Crystal & Space group & Functional & Result \\
\hline
orthorhombic ScRuNiZn intermetallic & Pmmm & rSCAN & volume of the unit cell 56.16 Å³; number of formula units Z 1 \\
monoclinic W$_{3}$MoGe$_{2}$Si$_{6}$ & C2/m & SevenNet-l3i5 (machine-learned potential) & unit cell volume 339.3 Å³; number of formula units Z 2 \\
MoPd & Pmma & DFT (r2SCAN) & cell volume 60.09 Å³; number of formula units Z 2 \\
V2Sb & I4/mmm & r2SCAN-L & conventional cell volume (6 atoms) 94.60 Å³ \\
rhombohedral Sc$_{3}$AsSe$_{3}$Te$_{3}$ & R3m & rVV10 & volume of the unit cell (hexagonal axes, Z = 3) 819.8 Å³ \\
orthorhombic tantalum vanadium iridium oxide TaVIr$_{2}$O$_{8}$ & Immm & N12 & volume of the conventional unit cell (24 atoms) 254.1 Å³ \\
cubic Mn & Fm$\bar{3}$m & SevenNet-l3i5 (machine-learned potential) & cell volume 43.18 Å³; number of atoms in the cell 4 \\
hexagonal FeNi$_{4}$ intermetallic & P6$_{3}$/mmc & DFT (r2SCAN) & unit cell volume 107.6 Å³; number of atoms in the cell 10; volume per atom 10.76 Å³ \\